DFT results

We ran DFT-PBEsol on Sc3HfCo4 in #47 (+0.75% (001) biaxial strain) and found that its longest Hf bond length in the first coordination shell is 2.693 Å and its strain along the (001) plane normal is -0.644 %.